First-principles data

formula; symmetry; system; theory; remark; onset temperature of the fully disordered phase (ML-potential cluster expansion) [K]
BaPd3Cu2; P6/mmm; pair: Cu Pd; PET-MAD, in a cluster expansion on structures that the potential relaxed and DFT didn't; or higher; 4000